Computed values

crystal  space group  method  remark  result
rhombohedral Be1 Mg1 N1  R-3m  r2SCAN+rVV10  -  unit cell volume (hexagonal axes) 174.1 Å³; number of formula units Z 6
cubic Ge1 P2  Pa-3  r2SCAN  -  unit cell volume 212.4 Å³; number of formula units Z 4; volume per atom 17.70 Å³
trigonal Ag1 F6 Ga1 Tl2  P-3m1  r2SCAN  -  unit cell volume 183.3 Å³; number of atoms in the cell 10
rhombohedral F3 K1 O1 Ti1  R3  HSE06  -  unit cell volume (hexagonal axes, 18 atoms) 376.6 Å³
rhombohedral As2 Cd1 K4  R-3m  r2SCAN  -  unit cell volume (hexagonal axes) 807.2 Å³; number of atoms in the cell 21
rhombohedral Cd6 S5 Se1  R3m  PET-OMAD-S (machine-learned potential)  -  unit cell volume (hexagonal axes, Z = 3) 910.2 Å³
orthorhombic C1 Hf3 N3 V1  Amm2  LDA  doubtful  unit cell volume 171.1 Å³; number of formula units Z 2
Ti4AgZn  P4/mmm  r2SCAN+D3(BJ)  -  unit cell volume (Z = 1) 97.31 Å³
triclinic F1 O1 V1  P1  r2SCAN+U  -  unit cell volume (Z = 3) 97.47 Å³
monoclinic Au2 Cu1 Sn3  C2/m  PBEsol  -  unit cell volume 506.1 Å³; number of atoms in the cell 24; volume per atom 21.09 Å³
rhombohedral Na1 Nb1 O3  R3m  PET-OMat-S (machine-learned potential)  -  unit cell volume (hexagonal axes, 15 atoms) 196.2 Å³
cubic Ga1 Hf1 Ni2  Fm-3m  rVV10  -  unit cell volume 228.6 Å³; number of formula units Z 4
monoclinic Bi2 O4 Zn1  C2/m  SevenNet-l3i5 (machine-learned potential)  -  unit cell volume 220.0 Å³; number of formula units Z 2; volume per atom 15.72 Å³
orthorhombic Li1 Na1 O6 Ta2  Cmmm  MACE-MPA-0 (machine-learned potential)  -  unit cell volume (20 atoms) 239.3 Å³; volume per atom 11.97 Å³
Mn5Co6Si  Immm  r2SCAN  -  unit cell volume 270.5 Å³; number of atoms in the cell 24; volume per atom 11.27 Å³
cubic Fe1 Ir1 Ta1 Ti1  F-43m  r2SCAN  -  unit cell volume (Z = 4) 238.2 Å³; volume per atom 14.89 Å³
trigonal Al6 As2 P1 Sb3  P3m1  PET-OMat-S (machine-learned potential)  -  unit cell volume (Z = 1) 315.5 Å³
monoclinic C2 Ta1 Zr1  P2/m  PBE  -  unit cell volume 144.2 Å³; number of atoms in the cell 12; volume per atom 12.02 Å³
orthorhombic Mo1 Ta7  Cmmm  SevenNet-l3i5 (machine-learned potential)  -  unit cell volume (16 atoms) 288.1 Å³
Zn7GeO8  Cm  rev-vdW-DF2  -  unit cell volume 345.0 Å³; number of atoms in the cell 32
rhombohedral Ba4 Ir2 O12 Ti1  R-3m  PBE0  -  unit cell volume (hexagonal axes, Z = 3) 773.5 Å³; volume per atom 13.57 Å³
cubic double perovskite Ba2MgWO6  -  r2SCAN+U  -  unit cell volume (Z = 4) 534.4 Å³
Zn2SnSiO6  R3  r2SCAN  -  unit cell volume (hexagonal axes) 304.0 Å³; number of formula units Z 3
tetragonal Ag2 Hg1 I4  I-42m  r2SCAN  -  unit cell volume (Z = 2) 539.1 Å³
tetragonal Hf2 Pt3  I4/mmm  HSE06  -  unit cell volume 176.4 Å³; number of atoms in the cell 10
rhombohedral Ba1 Ca3 Ge8  R32  N12  -  unit cell volume (hexagonal axes, 36 atoms) 869.9 Å³; volume per atom 24.16 Å³
orthorhombic Cu3 Ni1  Pmmm  EAM (force field)  -  unit cell volume (4 atoms) 46.86 Å³
tetragonal Cu1 O2 Sn1  P4mm  PBE+D3(BJ)  doubtful  unit cell volume 62.16 Å³; number of formula units Z 1; volume per atom 15.54 Å³
monoclinic C2H6Zn  P21/c  r2SCAN+D3(BJ)  doubtful: two programs disagree under rVV10  unit cell volume (18 atoms) 166.8 Å³; volume per atom 9.264 Å³
Y2IrGa3  P63/mmc  PBEsol  -  unit cell volume (Z = 2) 218.0 Å³
MgO  Fm-3m  PET-OMAD-S (machine-learned potential)  -  unit cell volume (8 atoms) 75.07 Å³
orthorhombic Al1 Co1 Mg1 O4  Imma  r2SCAN+U  -  unit cell volume (28 atoms) 264.3 Å³